Calculated properties

| Crystal | Symmetry | System | Method | Remark | Result |
|---|---|---|---|---|---|
| BiMgVO5(010) | P21/c | terminated by O over O, from the bulk band edges | HSE06 | - | surface electron affinity 4.28 eV |
| BiAlRuO6 | P42nm | - | r²SCAN | - | Néel point 65 K; T_ord (mean field) 90 K; Curie–Weiss temperature -44 K; magnon bandwidth W 39 meV; maximum magnon velocity 13 km/s; slowest magnon speed 6.1 km/s |
| PdGa5 on β-Ga2O3(100) | - | - | r²SCAN | - | interfacial energy 1.05 J m-2 |
| N | Immm | P = 3 GPa | LDA | - | electron effective mass m* 1.58 mₑ |
| Al2RhO5 | P21/c | - | r²SCAN | - | E_f -2.41 eV per atom |
| NbRuMo4 | Cmm2 | - | r²SCAN | - | frequency of the lowest Γ-point optical mode (negative values denote imaginary frequencies) 53.75 cm⁻¹ |
| Ba2Lu2O5 | Ima2 | - | MACE-MPA-0 (machine-learned potential) | - | Hill shear modulus 44.01 GPa; Hill Young's modulus E_H 114.2 GPa; VRH Poisson's ratio 0.298; polycrystalline longitudinal elastic wave velocity v_l 4.617 km/s; polycrystalline transverse sound velocity 2.478 km/s; Θ_D (elastic) 313.5 K |
| Ge–HgZnSe (Hg content 6.25%) heterointerface, strained to Ge (110) | - | - | HSE06 with spin–orbit coupling | this method failed a lab check: barrier for electrons | CBO (Hg0.0625Zn0.9375Se − Ge) -0.033 eV |
| Ba3CaCu | Pm-3m | - | r²SCAN | - | mean Bader charge on barium atoms 0.84 e; mean Bader charge on calcium atoms -1.05 e; mean Bader charge on copper atoms -1.47 e |
| Mg2ZnN2 | I4/mmm | interstitial hydrogen (H_i) | HSE06 | - | (+/−) charge transition level above the VBM 1.01 eV; (+/−) charge transition level below the CBM 0.32 eV |
| CsPuSe2 | R-3m | - | r²SCAN+rVV10 | - | Pu atomic magnetic moment μ(Pu) 4.84 Bohr magnetons; Se atomic magnetic moment μ(Se) -0.07 Bohr magnetons |
| monoclinic HfO2 | - | gadolinium substituting for hafnium (Gd_Hf) | r²SCAN with HSE06 band edges | - | FWHM at 300 K of the luminescence from electron capture by a centre of charge 0 0.62 eV |
| As2Te5 | C2/m | - | r²SCAN+rVV10 | without LO-TO splitting | highest optical phonon frequency at Γ 207 cm⁻¹ |
| BaSr2CaS4 | Cmmm | - | SevenNet-l3i5 (machine-learned potential) | - | volume 28.1 Å^3/atom |
| AgRu2(P2O7)2 | P-1 | - | PBEsol+U | - | wavenumber of the most intense infrared band 886 cm⁻¹; highest infrared intensity among the vibrational modes 4206 km/mol; sum of infrared (IR) band intensities 23070 km/mol; ω_LO,max 1197 cm⁻¹ |
| Ta2O5 glass | - | lutetium substituting for tantalum (Lu_Ta) | HSE06 | this method missed its lab check; a learned potential made the glass | standard deviation of the vertical -1 → -2 trap level above the valence band edge, taken over sites 0.47 eV |
| BaSrPt2Ga4 | Amm2 | - | r²SCAN | - | elastic tensor component C44 14.9 GPa; elastic tensor component C55 22.7 GPa; elastic tensor component C66 50.2 GPa |
| CdHgSe2 | P-4m2 | superlattice period 3 + 3 | r²SCAN | - | volume 29.3 Å^3/atom |
| Ba2CaCuNi2F14 | C2/c | - | r²SCAN+U | - | volume 13.2 Å^3/atom |
| V3O7(OH) | P21/m | - | r²SCAN+rVV10 | - | E_f -2.30 eV per atom |
| Ac2MnFeO6 | Cmmm | - | r²SCAN+U | - | Ac 5f orbital occupancy per atom 0.4; occupied Ac 5f band center relative to the valence band maximum -3.89 eV; O 2p orbital occupancy per atom 4.9; occupied O 2p band center relative to the valence band maximum -3.81 eV |
| rhombohedral Ag3AsSe3(11-20)/tetragonal Ba2HfS4(110) | - | - | r²SCAN+rVV10 | - | work of separation W_sep 0.800 J m-2; shortest distance across the interface 2.44 Å; potential step due to the interface dipole -0.0292 eV |
| Ba2VS4 | P21/m | - | r²SCAN+rVV10 | - | magnetic moment per atom 0.14 μ_B/atom |
| BaMgP2O7 | P21/c | temp. 300 K | r²SCAN | - | intragranular κ_lat along the a axis (grain size 100 nm) 1.2 W/m·K; lattice contribution to the thermal conductivity along b within one grain of size 100 nm 1.5 W/m·K |
| La2GeBr2 | P-3m1 | +1.12% [1-100]/[11-20] shear strain | rev-vdW-DF2 | - | strain energy 0.280 meV per atom; τ 0.249 GPa |
| Si7C | I-42m | P = 5 GPa | MEAM (force field) | - | volume 16.8 Å^3/atom |
| Ti5N2(31-1) | C2/c | - | r²SCAN | - | specific surface energy 2.52 J m-2 |
| HfZrSn2S8(100) | I-4m2 | 12.5 Å slab | r²SCAN | - | specific surface energy 0.32 J m-2 |
| LaRu3Si2 | P6/mmm | La–Ru exchange defect, charge: 0 | r²SCAN | ends as another defect, in which an exchanged atom lies far from the site that it was given | antisite pair formation energy (nearby sites) 2.82 eV |
| BaCrCoP2 | I-4m2 | - | r²SCAN | - | magnetic moment per atom 0.22 μ_B/atom |
| Sr2LaPd | P4/nmm | - | r²SCAN | - | first-neighbor distance r(La–Pd) 2.99 Å; first-neighbor distance r(Sr–Pd) 3.07 Å; closest Sr–Sr contact distance 4.22 Å |
| Ca2Au3Ge2 | C2/m | - | r²SCAN | - | volume 20.7 Å^3/atom |